Simulation summary

Q: What does r²SCAN+rVV10 shifted to the HSE06 gap give for BiGaO4Tl2 in Pmn2_1, #31?
A: The refractive index at 589 nm (along a) is 2.63, the refractive index at 589 nm (along b) is 2.41 and the refractive index at 589 nm (along c) is 2.46.

Q: What does r²SCAN+rVV10 give for KSmSeS in R3m (remark: 4f levels left out)?
A: The energy above hull is 5 meV/atom and the density is 4.44 g/cm³.